formula  space group  theory  result
RbCuH2  Fd-3m  r2SCAN + spin-orbit coupling  VB split-off energy 0.069 eV; valence-band spin-splitting energy 0.00 meV; spin-splitting coefficient αVB 0.00 eV Å; CB spin splitting 0.00 meV; conduction band spin splitting parameter αc 0.00 eV Å
Ag3TaTe4  P-43m  r2SCAN + spin-orbit coupling  VB split-off energy 0.30 eV; valence-band spin-splitting energy 2 meV; CB spin splitting 30 meV; conduction band spin splitting parameter αc 0.37 eV Å
BaSrBr2F2  P4mm  r2SCAN + spin-orbit coupling  VB split-off energy 0.52 eV; valence-band spin-splitting energy 0.00 meV; CB spin splitting 0.00 meV
Cs2AgIrF6  Fm-3m  r2SCAN + spin-orbit coupling  VB split-off energy 0.75 eV; valence-band spin-splitting energy 0.00 meV; spin-splitting coefficient αVB 0.00 eV Å; CB spin splitting 0.00 meV; conduction band spin splitting parameter αc 0.00 eV Å
pyrochlore calcium pyroantimonate  -  r2SCAN + spin-orbit coupling  VB split-off energy 0.021 eV; valence-band spin-splitting energy 0.00 meV; spin-splitting coefficient αVB 0.00 eV Å; CB spin splitting 0.00 meV; conduction band spin splitting parameter αc 0.00 eV Å
BeSnAsP  I2_12_12_1  r2SCAN + spin-orbit coupling  VB split-off energy 0.22 eV; valence-band spin-splitting energy 1 meV; spin-splitting coefficient αVB 0.11 eV Å; CB spin splitting 6 meV
Zn2Sn2AsP3  C2  r2SCAN + spin-orbit coupling  VB split-off energy 0.14 eV; valence-band spin-splitting energy 5 meV; spin-splitting coefficient αVB 0.48 eV Å; CB spin splitting 1 meV; conduction band spin splitting parameter αc 0.21 eV Å
Li2CdI4  I-4  r2SCAN + spin-orbit coupling  VB split-off energy 0.93 eV; valence-band spin-splitting energy 0.00 meV; CB spin splitting 0.00 meV; conduction band spin splitting parameter αc 0.09 eV Å
K4CaU3S12  Im-3m  r2SCAN + spin-orbit coupling  VB split-off energy 0.047 eV; valence-band spin-splitting energy 0.00 meV; spin-splitting coefficient αVB 0.00 eV Å; CB spin splitting 0.00 meV; conduction band spin splitting parameter αc 0.00 eV Å
Ba6TeS5  C2/m  r2SCAN + spin-orbit coupling  VB split-off energy 0.39 eV; valence-band spin-splitting energy 0.00 meV; spin-splitting coefficient αVB 0.00 eV Å; CB spin splitting 0.00 meV; conduction band spin splitting parameter αc 0.00 eV Å
Ca2OsH6  Fm-3m  r2SCAN + spin-orbit coupling  VB split-off energy 0.46 eV; valence-band spin-splitting energy 0.00 meV; spin-splitting coefficient αVB 0.00 eV Å; CB spin splitting 0.00 meV; conduction band spin splitting parameter αc 0.00 eV Å